Crystal & Space group & Case & Functional & Remark & Defect formation enthalpy with the Fermi energy at midgap [eV] \\
\hline
ZnBeSi2N4 & I-4 & P on Si's site, site 2b at 0 0 0.5, in the growth that favours it most & r²SCAN with HSE06 band edges & - & -0.03 \\
Ag1 Cd1 Cu1 S4 Si1 & I$\bar{4}$ & cadmium on the silver site, in the growth that favours it most & r²SCAN with HSE06 band edges & - & 0.47 \\
Ga3 N3 O1 Zn1 & P1 & gallium on the zinc site, site 1a at 0.49 0.5 0.5, in equilibrium with the phases into which the crystal would decompose & r²SCAN with HSE06 band edges & - & -0.86 \\
F1 La3 Mo4 O16 & P$\bar{1}$ & chlorine on the oxygen site, site 2i at 0.45 0.83 0.0, in the growth that favours it most & r²SCAN with HSE06 band edges & further charges may be stable & 0.77 \\
Ba2 Bi1 Mg1 Sb1 & Cmc2$_{1}$ & oxygen on the antimony site, in the growth that favours it most & r²SCAN+rVV10 with HSE06 band edges & - & 2.48 \\
Se2 Te1 Zn3 & Cc & selenium self-interstitial, in the growth that favours it most & r²SCAN+rVV10 with HSE06 band edges & - & 2.86 \\
cubic Sc$_{2}$O$_{3}$ & - & zinc in an interstitial position, in the growth that favours it most & r²SCAN with HSE06 band edges & further charges may be stable & 2.44 \\
Br1 Cu1 Hg1 Se1 & Pmma & bromine vacancy defect, site 2e at 0.25 0 0.05, in equilibrium with the phases into which the crystal would decompose & r²SCAN+rVV10 with HSE06 band edges & further charges may be stable & 1.24 \\
Ge1 S3 Si1 & P2$_{1}$/c & aluminum on the silicon site, in the growth that favours it most & r²SCAN+rVV10 with HSE06 band edges & further charges may be stable & 0.06 \\
ordered Mg$_{0.5}$Cd$_{0.5}$Se & P3m1 & thulium on the cadmium site, in the growth that favours it most & r²SCAN+rVV10 with HSE06 band edges & - & 0.53 \\
Ag2ZnSiTe4 & I-4 & Li on Zn's site, in the growth that favours it most & r²SCAN+rVV10 with HSE06 band edges & - & -0.06 \\
zinc-blende ZnTe & - & hydrogen on the tellurium site, in the growth that favours it most & r²SCAN+rVV10 with HSE06 band edges & - & 2.90 \\
zinc-blende BP & F$\bar{4}$3m & germanium on the boron site, in the growth that favours it most & r²SCAN with HSE06 band edges & further charges may be stable & 1.84 \\
Al1 Ca3 P3 & Pnma & lithium on the calcium site, site 4c at 0.27 0.25 0.29, in the growth that favours it most & r²SCAN with HSE06 band edges & - & 0.62 \\
B3 F1 Mg5 O9 & Pnma & hydrogen in an interstitial position, in the growth that favours it most & r²SCAN with HSE06 band edges & - & 2.27 \\
Ag2 Mg1 S4 Sn1 & P$\bar{4}$2m & aluminum on the tin site, in the growth that favours it most & r²SCAN with HSE06 band edges & - & 0.47 \\
Cu2SnS3 & Cc & interstitial H, in the growth that favours it most & r²SCAN with HSE06 band edges & further charges may be stable & 1.29 \\
Ga1 La2 N3 & C2/c & chromium on the gallium site, in equilibrium with the phases into which the crystal would decompose & r²SCAN with HSE06 band edges & further charges may be stable & -0.13 \\
Se4 Y2 Zn1 & Fd$\bar{3}$m & zinc on the yttrium site, in the growth that favours it most & r²SCAN+rVV10 with HSE06 band edges & - & 1.59 \\
CsTeSe3 & P21/c & F on Se's site, site 4e at 0.12 0.6 0.47, in the growth that favours it most & r²SCAN+rVV10 with HSE06 band edges & further charges may be stable & 0.94 \\
Ba8 In8 O19 & Cm & oxygen vacancy defect, site 4b at 0.22 0.11 0.26, in the growth that favours it most & r²SCAN with HSE06 band edges & further charges may be stable; Its formation energy is below zero at every Fermi level, so either the crystal takes up this defect in bulk, or a competing phase that would limit it isn't listed & -0.12 \\
In2 Se4 Sr1 & Fddd & selenium self-interstitial, in the growth that favours it most & r²SCAN+rVV10 with HSE06 band edges & further charges may be stable & 0.90 \\
BiInO3 & Pna21 & N on O's site, site 4a at 0.05 0.61 0.46, in the growth that favours it most & r²SCAN with HSE06 band edges & - & 2.53 \\
Ag1 In1 O8 W2 & P2/c & nitrogen on the oxygen site, site 4g at 0.38 0.12 0.9, in the growth that favours it most & r²SCAN with HSE06 band edges & - & 3.53 \\